Computed values

CaSr₂SSe₂ [C2/c, No. 15] by PET-OMat-S (machine-learned potential) → unit cell volume (24 atoms) 685.9 Å³
Bi₂HgCaBa [Cmc2₁, No. 36] by DFT (PBEsol) → unit cell volume (20 atoms) 666.8 Å³
C₁₆H₁₁ClO [P1, No. 1] by r²SCAN+rVV10 → unit cell volume (Z = 1) 284.7 Å³
AgYSi [P-62m, No. 189] by PET-MAD-S 1.6 (machine-learned potential) → unit cell volume 180.6 Å³, number of formula units Z 3, volume per atom 20.06 Å³
ZnNiIrBa [R3m, No. 160] by DFT-LDA → unit cell volume (hexagonal axes, Z = 3) 247.5 Å³, volume per atom 20.63 Å³
NbYMg₄O₈ [I-4, No. 82] by DFT (PBE) → unit cell volume 406.5 Å³, number of formula units Z 2
C₂₆H₂₈CoF₂N₄O₁₀ [P-1, No. 2] by r²SCAN+rVV10 → unit cell volume 644.7 Å³, number of formula units Z 1, volume per atom 9.080 Å³
MgB₂ZrO₆ [R-3, No. 148] by DFT (PBE) → unit cell volume (hexagonal axes, 30 atoms) 309.0 Å³
Al₃Ti₂Hf₂ [P6/mmm, No. 191] by BLYP → unit cell volume 130.9 Å³, number of atoms in the cell 7
Al₃AsSb₂ [Cm, No. 8] by r2SCAN meta-GGA → unit cell volume 265.2 Å³, number of atoms in the cell 12, volume per atom 22.10 Å³
GaIn₃Te₂Se₂ [Cm, No. 8] by SevenNet-l3i5+D3(BJ) (machine-learned potential) → unit cell volume 503.0 Å³, number of atoms in the cell 16
ZrSc₃Na₃S₈ [R-3m, No. 166] by r2SCAN meta-GGA → unit cell volume (hexagonal axes, 45 atoms) 964.4 Å³
BiCa [P4/mmm, No. 123] by DFT (PBEsol) → unit cell volume 59.35 Å³, number of formula units Z 1
CoTi2 [Fm-3m] by WC → unit cell volume (12 atoms) 188.0 Å³, volume per atom 15.66 Å³
rutile SnO₂ [P4₂/mnm, No. 136] by vdW-DF → unit cell volume (Z = 2) 80.42 Å³
Fe₃ZrHf₂ [P4/mmm, No. 123] by r2SCAN meta-GGA → unit cell volume 93.78 Å³, number of atoms in the cell 6